CSe2 [P42/mnm] / rVV10 / unit cell volume (6 atoms) 176.3 Å³ / volume per atom 29.39 Å³
cadmium antimonide [Pbca, no. 61] / LDA / unit cell volume (16 atoms) 441.3 Å³